{"formula": "Cd₂HgO₆Pu", "sg": "#1", "xc": "r2SCAN+U", "formation energy [eV/atom]": -1.62}
{"formula": "F₆NiSn", "sg": "#148", "xc": "HSEsol", "calculated band gap [eV]": 5.22}